DFT results

Au2HgSiTe4 [I-42m, No. 121]
functional: DFT-PBEsol
unit cell volume: 487.9 Å³
number of formula units Z: 2

LiCr2F6 [C2/c, No. 15]
functional: r²SCAN+U
unit cell volume: 399.2 Å³
number of formula units Z: 4
volume per atom: 11.09 Å³

Ti7NbN8 [Fm-3m, No. 225]
functional: r²SCAN+rVV10
unit cell volume: 613.8 Å³
number of formula units Z: 4

TiMo3N4 [P2/m]
functional: DFT-PBEsol
unit cell volume (Z = 1): 77.55 Å³

Hg3SSeTe [P3m1, No. 156]
functional: Stillinger-Weber (force field)
unit cell volume (Z = 1): 172.3 Å³
volume per atom: 28.72 Å³

GeS2 [P4_2/nmc, No. 137]
functional: r²SCAN+D4
unit cell volume (Z = 2): 134.1 Å³

InGa3Al2As6 [Pmm2, No. 25]
functional: DFT (LDA)
unit cell volume (Z = 1): 276.9 Å³

CaZn3 [Pm-3m, No. 221]
functional: DFT-r2SCAN
unit cell volume (4 atoms): 78.06 Å³

Y2Rh3Sn5 [Cmc2_1, No. 36]
functional: DFT-r2SCAN
unit cell volume (40 atoms): 840.4 Å³

cuprite-type Au2O
functional: DFT-r2SCAN
unit cell volume: 105.9 Å³
number of formula units Z: 2

hexagonal MoTe2
functional: r²SCAN+rVV10
unit cell volume: 154.1 Å³
number of atoms in the cell: 6

ordered Si0.5Ge0.5 [P-6m2, No. 187]
functional: PET-OMat-S (machine-learned potential)
unit cell volume (4 atoms): 87.83 Å³

antifluorite Rb2Te [Fm-3m]
functional: DFT-PBE
unit cell volume: 640.5 Å³
number of atoms in the cell: 12
volume per atom: 53.37 Å³

V2MoSe4Te2 [P3m1, No. 156]
functional: rVV10
unit cell volume: 210.9 Å³
number of formula units Z: 1

Mg5STe4 [Imm2, No. 44]
functional: DFT-PBEsol
unit cell volume: 616.9 Å³
number of formula units Z: 2
volume per atom: 30.85 Å³

SrLaAlZrO6 [R3, No. 146]
functional: DFT-r2SCAN
unit cell volume (hexagonal axes): 370.2 Å³
number of formula units Z: 3

Al5GaAsP5 [R3, No. 146]
functional: DFT-PBEsol
unit cell volume (hexagonal axes, 36 atoms): 748.5 Å³

Co4AgTi5 [P4/mmm, No. 123]
functional: DFT-r2SCAN
remark: doubtful
unit cell volume (10 atoms): 141.2 Å³

Rb2AgNbS4 [Fddd]
functional: DFT-PBEsol
unit cell volume: 1842 Å³
number of atoms in the cell: 64

NiPtAgCuAl4 [Pmm2, No. 25]
functional: EAM (force field)
unit cell volume (Z = 1): 119.3 Å³
volume per atom: 14.92 Å³

Ti2Ir5Ga [P4/mmm]
functional: DFT-r2SCAN
unit cell volume (8 atoms): 114.5 Å³

LuFe6Ga6 [Immm, No. 71]
functional: DFT-r2SCAN
unit cell volume (26 atoms): 364.3 Å³

CdZn2O3 [P3m1, No. 156]
functional: DFT (LDA)
unit cell volume: 76.72 Å³
number of atoms in the cell: 6

Mo2WO9 [Cmmm]
functional: SevenNet-l3i5 (machine-learned potential)
unit cell volume (24 atoms): 373.8 Å³